monoclinic CsTlTeSe₂ (space group C2/m), (0 1 0) surface, thickness t = 5.4 Å by r²SCAN -> E_surf 0.13 J/m2